Simulation summary

| Crystal | Symmetry | Functional | Remark | Result |
|---|---|---|---|---|
| La2GaFeO6 | R-3 | DFT (LDA) | not the ground state | total magnetization per formula unit 5.0 Bohr magnetons |
| hexagonal K6MnTe4 | P63mc | r²SCAN+rVV10 | - | net moment per formula unit 0.00 μB |
| Li2ThN2 | P-3m1 | HSE06+D3 | - | net moment 0.00 μB/formula unit |
| tetragonal CsK2CrO4 | I-42m | r²SCAN+U | the magnetic order is undecided | net moment 1.00 μB/formula unit |